Calculated properties

formula & space group & theory & R(450 nm) [%] & R(550 nm) [%] & R(633 nm) [%] & R(650 nm) [%] \\
\hline
tetragonal SbSeU & P4/nmm, No. 129 & r2SCAN+rVV10 & 35 & 29 & 39 & 43 \\
hexagonal ScZn$_{6}$Zr$_{2}$ & P6/mmm, No. 191 & r2SCAN meta-GGA & 42 & 46 & 50 & 51 \\
tetragonal Au$_{3}$SnSr$_{2}$Zn$_{4}$ & P-4m2, No. 115 & r2SCAN meta-GGA & 68 & 71 & 67 & 67 \\
hexagonal AgLaSn & P6$_{3}$mc, No. 186 & r2SCAN meta-GGA & 54 & 50 & 55 & 56 \\
cubic Dy$_{4}$Ge$_{6}$Ir$_{7}$ & Im-3m, No. 229 & r2SCAN meta-GGA & 50 & 52 & 48 & 47 \\
Ti3NbC2As2 & P3m1 & r2SCAN meta-GGA & 46 & 46 & 48 & 49 \\
monoclinic Sc$_{5}$Te$_{6}$ & C2/m, No. 12 & r2SCAN+rVV10 & 30 & 28 & 25 & 24 \\
cubic IrMgPtTi & F-43m, No. 216 & r2SCAN meta-GGA & 48 & 45 & 51 & 53 \\
orthorhombic AlAuSc & Pnma, No. 62 & r2SCAN meta-GGA & 45 & 50 & 52 & 52 \\
Zr6ZnSn & Pm-3 & r2SCAN meta-GGA & 60 & 62 & 65 & 65 \\